DFT results

CsMoF5 in C2/c; hybrid DFT (HSE06); largest sphere-integrated Mo moment magnitude 1.07 Bohr magnetons
monoclinic Ca₂CoTiO₆ in P2₁/c; hybrid DFT (HSE06); largest sphere-integrated Co moment magnitude 0.97 Bohr magnetons
triclinic C₁₂H₁₆Cl₂CuN₄O₈ in P1̄; hybrid DFT (HSE06); largest sphere-integrated Cu moment magnitude 0.71 Bohr magnetons
K4Ti4OI12 in Cm; hybrid DFT (HSE06); largest sphere-integrated Ti moment magnitude 1.06 Bohr magnetons